{"compound": "Ge2Sb2S5", "space_group": "P-3m1", "method": "r2SCAN+D4", "magnetic moment [μB per formula unit]": 0.00}
{"compound": "CuGa2RhS5", "space_group": "Cmcm", "method": "r2SCAN+rVV10", "magnetic moment [μB per formula unit]": 0.67}
{"compound": "Zn₃MnO₄", "space_group": "P3m1", "method": "r2SCAN+U", "magnetic moment [μB per formula unit]": 0.00}
{"compound": "Gd₁₂Nb₃PO₂₈", "space_group": "C2/m", "method": "r2SCAN meta-GGA", "remark": "the magnetic order is undecided", "magnetic moment [μB per formula unit]": 28.00}
{"compound": "gallium oxyhydroxide", "space_group": "Pca2₁", "method": "r2SCAN meta-GGA", "magnetic moment [μB per formula unit]": 0.00}
{"compound": "BeCrO₂", "space_group": "P4₂/mmc", "method": "r2SCAN+U", "magnetic moment [μB per formula unit]": 0.00}
{"compound": "UPt₂P₂", "space_group": "P4/nmm", "method": "r2SCAN meta-GGA", "remark": "another spin order may be lower", "magnetic moment [μB per formula unit]": 2.71}
{"compound": "MgFeGa", "space_group": "I4mm", "method": "DFT (PBEsol)", "remark": "not the ground state", "magnetic moment [μB per formula unit]": 0.61}
{"compound": "CuSi2P3", "space_group": "Cc", "method": "r2SCAN meta-GGA", "magnetic moment [μB per formula unit]": 0.00}
{"compound": "BaCu2Te2", "space_group": "I4/mmm", "method": "r2SCAN meta-GGA", "magnetic moment [μB per formula unit]": 0.00}
{"compound": "CsTlO", "space_group": "C2/m", "method": "r2SCAN meta-GGA", "magnetic moment [μB per formula unit]": 0.00}
{"compound": "Ba₂Ta₂O₇", "space_group": "Cmcm", "method": "HSE06 hybrid DFT", "magnetic moment [μB per formula unit]": 0.00}
{"compound": "BaV₂F₆", "space_group": "P-31m", "method": "WC", "remark": "not the ground state", "magnetic moment [μB per formula unit]": 6.00}
{"compound": "ZnGe₄Se₅", "space_group": "R3m", "method": "r2SCAN+rVV10", "magnetic moment [μB per formula unit]": 0.00}
{"compound": "Au₂Ga₂SiO₄", "space_group": "P2₁/c", "method": "r2SCAN meta-GGA", "magnetic moment [μB per formula unit]": 0.00}
{"compound": "CsLiRu₂O₈", "space_group": "C2/m", "method": "r2SCAN meta-GGA", "magnetic moment [μB per formula unit]": 2.00}
{"compound": "KAg₂AsO₄", "space_group": "I-42m", "method": "r2SCAN+rVV10", "magnetic moment [μB per formula unit]": 0.00}
{"compound": "V2CrCo", "space_group": "P4/mmm", "method": "DFT-LDA", "magnetic moment [μB per formula unit]": 0.00}
{"compound": "Fe₃Te₂Se", "space_group": "Cmm2", "method": "r2SCAN+rVV10", "magnetic moment [μB per formula unit]": 0.00}
{"compound": "CrHfF₆", "space_group": "I4/mmm", "method": "r2SCAN meta-GGA", "magnetic moment [μB per formula unit]": 0.00}
{"compound": "Li₂AuTe", "space_group": "Fm-3m", "method": "DFT (PBEsol)", "magnetic moment [μB per formula unit]": 0.00}
{"compound": "V₆MoSe₁₁S₃", "space_group": "R3", "method": "r2SCAN+rVV10", "remark": "the magnetic order is undecided", "magnetic moment [μB per formula unit]": 5.86}
{"compound": "CoNi₅Al", "space_group": "I4mm", "method": "WC", "remark": "another spin order may be lower", "magnetic moment [μB per formula unit]": 3.77}
{"compound": "Y₂Fe₃Ru", "space_group": "R-3m", "method": "DFT (PBEsol)", "magnetic moment [μB per formula unit]": 5.31}